BaCu2Te2 (111) surface (Pnma) by r2SCAN+rVV10 → γ_surf 0.61 J m-2